1. SrAs2SeS3 (space group P1): MACE-MPA-0 (machine-learned potential) volume of the conventional unit cell 201.8 Å³, number of formula units Z 1
2. NbMnNiGa (space group F-43m): DFT (r2SCAN) volume of the conventional unit cell 210.1 Å³, number of formula units Z 4
3. AlAg (space group R-3m): SevenNet-0 (machine-learned potential) volume of the conventional unit cell (hexagonal axes, Z = 3) 101.7 Å³
4. magnesium peroxide (space group Cmcm): hybrid DFT (HSE06) volume of the conventional unit cell 122.6 Å³, number of atoms in the cell 12, volume per atom 10.22 Å³
5. La5Ni2In4 (space group Pbam): DFT (r2SCAN) volume of the conventional unit cell (22 atoms) 589.2 Å³
6. low cristobalite (silica): SevenNet-l3i5 (machine-learned potential) volume of the conventional unit cell 184.9 Å³, number of formula units Z 4
7. Y2IrNi3 (space group R-3m): DFT (r2SCAN) volume of the conventional unit cell (hexagonal axes, Z = 3) 283.6 Å³, volume per atom 15.76 Å³
8. CsScS2 (space group R3m): PET-MAD-S 1.6+D3(BJ) (machine-learned potential) volume of the conventional unit cell (hexagonal axes) 306.2 Å³, number of formula units Z 3
9. CrSnAsO6 (space group P42nm): r²SCAN+U volume of the conventional unit cell 186.1 Å³, number of atoms in the cell 18, volume per atom 10.34 Å³
10. Ca2FeO3 (space group Immm): PET-OMat-S (machine-learned potential) volume of the conventional unit cell 159.3 Å³, number of atoms in the cell 12, volume per atom 13.28 Å³
11. CdSnSeBr2 (space group Pnma): r²SCAN+rVV10 volume of the conventional unit cell 583.6 Å³, number of formula units Z 4
12. BaPbSn2O6 (space group P4/mmm): DFT (r2SCAN) volume of the conventional unit cell (10 atoms) 138.7 Å³, volume per atom 13.87 Å³
13. IrPdNi2Si4 (space group Pm): DFT-PBE volume of the conventional unit cell (8 atoms) 109.2 Å³
14. Tb2ZrS5 (space group Pnma): DFT (r2SCAN) volume of the conventional unit cell 655.0 Å³, number of atoms in the cell 32
15. Hf2Mo2CN2 (space group Imm2): PET-OMat-S (machine-learned potential) volume of the conventional unit cell 172.6 Å³, number of formula units Z 2, volume per atom 12.33 Å³
16. LaRh2GaP (space group P4/nmm): DFT (r2SCAN) volume of the conventional unit cell (10 atoms) 176.1 Å³